Task: estimate the HSE06 with spin-orbit coupling result for Bi2O2(TeO3) [Cmc21].
Answer: conduction-band-edge spin splitting calculated with HSE06 528 meV, HSE06 VBM valley splitting 0.000 meV and offset of the smallest direct gap above the band gap from the HSE06 hybrid functional with spin-orbit interaction 0.08 eV

Q: What does r2SCAN+rVV10 and r2SCAN give for AgIn₄AlTe₈ [P4̄2m] (remark: signs depend on the cell's orientation)?
A: The piezoelectric coefficient d14 is -8.0 pC/N and the piezoelectric coefficient d36 is -8.9 pC/N.

Task: estimate the r2SCAN + SOC result for negative charge carriers (e⁻) in Sc₃IrO₆ [R3̄].
Answer: peak τ-scaled power factor σS²/τ at room temperature 15 ×10¹⁰ W/(m K² s), peak τ-scaled power factor σS²/τ at 600 K 17 ×10¹⁰ W/(m K² s) and peak τ-scaled power factor σS²/τ at 900 K 16 ×10¹⁰ W/(m K² s)

Task: estimate the HSE06 + SOC result for the junction between Al₀.₉₃₇₅In₀.₀₆₂₅N and Ga₀.₂₅Al₀.₇₅N, pseudomorphic on GaN(0001) (remark: this method failed a lab check: barrier for holes).
Answer: ΔEv (Al0.9375In0.0625N relative to Ga0.25Al0.75N) -0.120 eV